Crystal & Symmetry & Functional & Longitudinal elastic wave velocity of the polycrystalline aggregate [km s⁻¹] & Polycrystalline transverse sound velocity [km s⁻¹] & ΘD (elastic) [K] \\
\hline
Cs2Zn3SnP4 & Cm & r²SCAN+rVV10, from the elastic constants & 4.32 & 2.53 & 282 \\